Q: What does rVV10 give for In2AlGaSSe3 (space group Cm, #8)?
A: The volume of the unit cell is 433.7 Å³ and the number of formula units Z is 2.

Task: estimate the EAM (force field) result for TiAlMo12 (space group P2/m, #10).
Answer: volume of the unit cell 222.7 Å³ and number of atoms in the cell 14

Q: What does r2SCAN+rVV10 give for Er6CoBr10 (space group P-1, #2)?
A: The volume of the unit cell is 497.1 Å³, the number of formula units Z is 1 and the volume per atom is 29.24 Å³.

Task: estimate the hybrid DFT (HSE06) result for Pd3Pt5In4 (space group P-1, #2).
Answer: volume of the unit cell 198.9 Å³, number of atoms in the cell 12 and volume per atom 16.57 Å³